Simulation summary

Crystal; Symmetry; Theory; Remark; Result
zinc gold germanide Zn2AuGe; F-43m, #216; r2SCAN meta-GGA; -; unit cell volume (16 atoms) 267.9 Å³
tungsten oxytetrafluoride; P-1, #2; B3LYP; it relaxed far from the starting structure; "cell volume 705.1 Å³; number of atoms in the cell 24; volume per atom 29.38 Å³"
GaIn3PSb3; Pmm2, #25; DFT (PBE); -; "unit cell volume 257.7 Å³; number of formula units Z 1; volume per atom 32.21 Å³"
LuWO4; P2/c; r2SCAN+U+rVV10; -; "conventional cell volume (12 atoms) 139.9 Å³; volume per atom 11.66 Å³"
As3NbPTa3; C2, #5; SCAN; -; "volume of the unit cell 267.0 Å³; number of formula units Z 2"
rhombohedral antimony; -; r2SCAN+D3(BJ); -; unit-cell volume (hexagonal axes, 6 atoms) 183.8 Å³
iron rhodium silicide Fe2RhSi; P4mm, #99; r2SCAN meta-GGA; -; unit cell volume (Z = 1) 47.92 Å³
LiNbO3-type O3PbZn; -; r2SCANh; -; volume of the conventional unit cell (hexagonal axes, Z = 6) 361.8 Å³
Ti2TcO6; Pnnm; r2SCAN meta-GGA; -; unit-cell volume (18 atoms) 191.5 Å³
silver nitrite; Imm2, #44; DFT-LDA; -; unit cell volume (Z = 2) 97.46 Å³
TaNbO5; Cmcm; MACE-MPA-0 (machine-learned potential); -; "volume of the unit cell 540.5 Å³; number of atoms in the cell 28"
potassium gallium niobium oxide K8GaNbO8; C2/m, #12; DFT (PBE); -; "conventional cell volume 758.2 Å³; number of atoms in the cell 36"
CN2Ti3Zr3; P31m, #157; PET-OMat-S (machine-learned potential); -; "unit-cell volume 133.1 Å³; number of formula units Z 1"
tantalum germanide Ta2Ge; Pnma, #62; PET-OMAD-S (machine-learned potential); -; unit-cell volume (12 atoms) 199.2 Å³
rubidium potassium lanthanum telluride RbKLa2Te4; C2/m, #12; DFT (PBE); -; "conventional cell volume 652.2 Å³; number of atoms in the cell 16"
silicon carbide; P3m1, #156; GFN1-xTB (tight binding); doubtful: it relaxed to a cell whose proportions differ from the given one's by over 8%; unit cell volume (6 atoms) 70.81 Å³